First-principles data

CoNi3Be5 in P3m1
functional: r2SCAN
volume of the conventional unit cell (9 atoms): 77.22 Å³

Rb2Ag2SiS4 in C2/c
functional: r2SCAN+rVV10
volume of the unit cell: 910.8 Å³
number of formula units Z: 4

Ni6Pt12Cu in R-3
functional: r2SCAN
unit-cell volume (hexagonal axes, 57 atoms): 790.0 Å³

CrGe2F6 in P-1
functional: rVV10
cell volume: 143.8 Å³
number of formula units Z: 1
volume per atom: 15.98 Å³

Hf3ZrMoWN6 in R3
functional: SevenNet-0 (machine-learned potential)
unit cell volume (hexagonal axes): 404.4 Å³
number of formula units Z: 3
volume per atom: 11.23 Å³

Mg3La3Pt2Pd in P-62m
functional: PBEsol
conventional cell volume (9 atoms): 205.9 Å³
volume per atom: 22.87 Å³

Cs2TlCl3 in R-3c
functional: r2SCAN+rVV10
volume of the unit cell (hexagonal axes): 1355 Å³
number of atoms in the cell: 36

MgZnNi3O8 in R3m
functional: r2SCAN+U
cell volume V (hexagonal axes, Z = 3): 403.3 Å³

TaNb3Au in Cmmm
functional: PBEsol
cell volume V (20 atoms): 347.0 Å³
volume per atom: 17.35 Å³

W5Nb3 in Pm
functional: PBEsol
cell volume V (Z = 1): 132.8 Å³

PbSi4C7 in P-6
functional: PBE+D3(BJ)
conventional cell volume (Z = 1): 161.8 Å³

SrMgLa2 in Pmm2
functional: MS0
unit cell volume: 147.0 Å³
number of atoms in the cell: 4